Simulation summary

Formula & Symmetry & Method & Remark & Result \\
\hline
Sr2AlNbO6 & Fm-3m & DFT-r2SCAN & - & Fröhlich coupling constant α for electrons 2.98; polaron binding energy E$_{pol}$ (electron) 239 meV; electron polaron effective mass 2.2 m_0; Fröhlich electron-phonon coupling parameter for holes 3.42; binding energy of the hole polaron 277 meV; m$_{pol}$ (holes) 3.8 m_0 \\
Al$_{3}$NiSc & #11 & DFT-r2SCAN & - & plasma energy 4.48 eV; square root of the mean-square Fermi velocity 5.53 ×10⁵ m/s; λ × ρ$_{0}$ 14.3 ×10⁻¹⁶ Ω m²; lowest plasma frequency ω$_{p}$ 3.05 eV; ħω_p (max) 5.85 eV; best-axis ρλ 8.52 ×10⁻¹⁶ Ω m² \\
melt-quenched amorphous (Al$_{2}$O$_{3}$)$_{0.55}$(HfO$_{2}$)$_{0.45}$ & - & r2SCAN+rVV10 & a learned potential made the glass & optical dielectric constant 3.33; static dielectric constant ε$_{0}$ 12.7 \\
Cs3Mo6O2(PO4)2(P2O7)4 & P-1 & r2SCAN+U & - & magnetisation μ$_{0M}$ 0.18 T; spin polarization ratio at the Fermi level 100 % \\